Computed values

formula & symmetry & functional & result \\
\hline
Rb$_{2}$AgAu$_{2}$ & Immm & r2SCAN+rVV10 & unit cell volume 287.5 Å³; number of formula units Z 2 \\
ordered In$_{0.25}$Ga$_{0.75}$N & Pm & RPBE & unit cell volume (8 atoms) 105.6 Å³ \\
MgZn$_{3}$Se$_{3}$Te & R3m & DFT (r2SCAN) & unit cell volume (hexagonal axes) 602.7 Å³; number of formula units Z 3 \\
bcc Sn & Im-3m & DFT-PBEsol & unit-cell volume (2 atoms) 52.04 Å³ \\